Calculated properties

With HSE06, we obtain for a (10$\bar{1}$0)-oriented trigonal La$_{2}$TeS$_{2}$ surface (space group P$\bar{3}$m1, no. 164) (top layer half a layer of Te, then LaS, from the bulk band edges) a surface EA of 3.2 eV.
With r²SCAN+rVV10 with HSE06 band edges, we obtain for Fm-3m Pt(110) on C2/c VS4(11-1) (remark: this method failed a lab check: a barrier's change between two metals on one substrate) an n-type Schottky barrier of 1.00 eV and a p-type Schottky barrier of 0.56 eV.
With r2SCAN, we obtain for Ba2ZrW2N6 (space group R-3m) a ΔE$_{hull}$ of 39 meV atom⁻¹, a cohesive energy of the solid of 6.02 eV atom⁻¹, a crystal density of 6.87 g cm⁻³ and a spin-orbit-corrected formation energy per atom of -1.062 eV atom⁻¹.
With r²SCAN with HSE06 band edges, we obtain for a Sc-on-Y antisite defect (ScY) in hexagonal YScO$_{3}$ (yttrium scandium oxide) (space group P6$_{3}$cm, no. 185) (Wyckoff site 4b, x = 1/3, y = 2/3, z = 0.04) an emission linewidth at 300 K for electron capture by the +1 charge state of 0.59 eV.